Simulation summary

CaMn(CO3)2 in R-3 by r2SCAN+U → O quadrupolar coupling magnitude 7.60 MHz, max. NQR freq. (O) 2.03 MHz
TiMnCoGe in F-43m by r²SCAN → energy separation ΔE to the next valence band 0.00 eV
Bi4Cu3V2O14 in P-1 by HSE06 → calculated energy band gap 3.5 eV
MgHgSn2As4 in I-4 by HSE06+SOC → intrinsic Seebeck coefficient at 300 K -560 μV K⁻¹, intrinsic Seebeck coefficient at 600 K -271 μV K⁻¹, intrinsic Seebeck coefficient at 900 K -175 μV K⁻¹
Ti3Ru in Immm by r²SCAN → interband ε2 at 3 eV 19, interband ε2 at 5 eV 11
Nb2Ga3 in Fdd2 by r²SCAN → absorption cross section per particle volume (C_abs/V) for a small sphere immersed in water, 400 to 700 nm 12 μm²/μm³, absorption cross section per particle volume (C_abs/V) for a small sphere immersed in water, 700 to 1350 nm 5.6 μm²/μm³
Y4CuC2S in P-6m2 by r²SCAN → reflectivity at 450 nm 50 %, reflectivity at 550 nm 48 %, reflectivity at 633 nm 42 %, reflectivity at 650 nm 41 %
Cs2PaI8 in C2/m by r2SCAN+rVV10 → cell volume per atom 55 Å3/atom
Mn2P3O10 in P21/m by r2SCAN+U shifted to the HSE06 gap → calculated onset–gap separation (E_onset − E_gap) 0.04 eV, threshold energy for direct absorption of 10 per micrometer 0.55 eV, optical absorption coefficient for vertical transitions at a wavelength of 589 nm 5.1 per μm, limiting efficiency of a 0.5-micrometre-thick solar cell based on the direct absorption spectrum 14.6 %
SrCuGe in P63/mmc, -0.8% (11-20) biaxial strain by PET-MAD-S 1.6 (machine-learned potential) → strain energy 0.874 meV atom⁻¹, half-trace of the in-plane stress tensor (compression negative) -0.766 GPa
BaAuSn3 in I4mm by PET-OMat-S (machine-learned potential) → ΔHf -0.5 eV/atom
Y5BiP6 in C2/m by r²SCAN → 4d orbital population per Y atom (occupied states) 1.9, 6s orbital population per Bi atom (occupied states) 1.9, Bi 6s-band center vs. VBM (occupied states) -10.30 eV, 6p orbital population per Bi atom (occupied states) 2.3, 3p orbital population per P atom (occupied states) 4.0, P 3p-band center vs. VBM (occupied states) -2.18 eV
YAgSe2 in P212121, (001) surface, ending in Se over YAg, Se and Se, from the bulk band edges by r²SCAN → surface electron affinity (EA) 4.4 eV
SrMg2BiSb in P3m1, at 600 K by r2SCAN+rVV10 → frequency ω at which the normalized cumulative κL of 100 nm grains reaches 50% 50 cm-1, frequency ω at which the normalized cumulative κL of 100 nm grains reaches 90% 91 cm-1
Sr2Cu2Ga in C2/c by r²SCAN → shortest Cu–Ga bond length 2.50 Å, shortest Sr–Cu bond length 3.19 Å
Fm-3m SnTe(111) on P21/c Ba2Bi2O5(10-1) by r2SCAN+rVV10 with HSE06 band edges → valence band offset of SnTe with respect to Ba2Bi2O5 2.81 eV, conduction band offset of SnTe with respect to Ba2Bi2O5 0.331 eV
AgBi(SO4)2 in R-3 by r²SCAN → ΔHf -1.3 eV/atom
MgIr2O6 in P42/mnm by r²SCAN → free-carrier plasma frequency 1.04 eV, RMS Fermi velocity 1.47 ×10⁵ m/s, bulk resistivity × electron mean free path 77.0 ×10⁻¹⁶ Ω m², plasma frequency along the direction where it is lowest 0.75 eV, largest principal plasma frequency 1.16 eV, ρ × λ (best axis) 69.8 ×10⁻¹⁶ Ω m²
K2LaAcTe4 in P2/m by r2SCAN+rVV10 → elastic tensor component C46 8.0 GPa
CdI2-type TiCl2 by vdW-DF-cx → cell parameter a 3.228 Å, c 6.347 Å [expt.: a = 3.561, c = 5.875 Å]
Ni7Cu3 in C2/m by r²SCAN → ⟨V_Bader⟩(Ni) 10.8 Å3, ⟨V_Bader⟩(Cu) 10.6 Å3
Ag2MgGeSe4(110) slab in I-4 by r2SCAN+rVV10 → surface energy 0.6 J m-2
AlAsS3 in C2/m, CB electrons by r2SCAN+SOC → thermopower S with 1e+18 carriers/cm³ at 300 K -551 μV K⁻¹, thermopower S with 1e+19 carriers/cm³ at 300 K -354 μV K⁻¹, thermopower S with 1e+20 carriers/cm³ at 300 K -171 μV K⁻¹, thermopower S with 1e+21 carriers/cm³ at 300 K -37 μV K⁻¹
Co3PtSe4S4 in C2/m by PBEsol+DMFT → largest screened d-shell local moment in the paramagnetic phase 0.128 μB, largest instantaneous d-electron local moment 1.354 μB, mass enhancement factor 1.142
ThSi in Cmcm by r²SCAN → ΔHf -0.7 eV/atom [expt.: ThSi (Pnma): formation enthalpy = -126 kJ/mol (298 K)]
Y2Ti2O5S2 in I4/mmm, absolute temperature 300 K by r²SCAN → lattice thermal conductivity along the a axis within a single 100 nm grain 6.7 W/m·K, intragranular κ_lat along the b axis (grain size 100 nm) 6.7 W/m·K, lattice contribution to the thermal conductivity along c within one grain of size 100 nm 2.0 W/m·K
BaMnPdAs2 in I-4m2 by r²SCAN → cell volume per atom 23 Å3/atom
ZnBF5 in C2/c, Bi_Zn, sublattice concentration 1/4 by r²SCAN → total spin moment per cell 1 μB
Ba3Te2Se in P-3m1 by r2SCAN+rVV10 → electron DOS mass mde 0.99 m_0, electron effective density of states (Nc) at 300 K 2.5e+19 cm⁻³, E_CB2 − E_CB1 1.26 eV, hole eff. mass 0.77 m_0, density-of-states mass md* for holes 1.3 m_0, valence band effective density of states Nv at 300 K 3.6e+19 cm⁻³
Y7AlW8O32 in P1 by r2SCAN+U → maximum on-site magnetic moment 0.44 μB, Js 0.16 T, magnetic energy difference ΔE = E_other − EFM (lowest-energy other order) 1 meV per magnetic atom
YMgPdGa in F-43m by r²SCAN → reflectivity at 450 nm 43 %, reflectivity at 550 nm 36 %, reflectivity at 633 nm 50 %, reflectivity at 650 nm 55 %
MgHg3Se4 in P-43m, Ni_Mg by r2SCAN+rVV10 with HSE06 band edges → unpaired electron count at charge +1 3, unpaired electron count at charge 0 2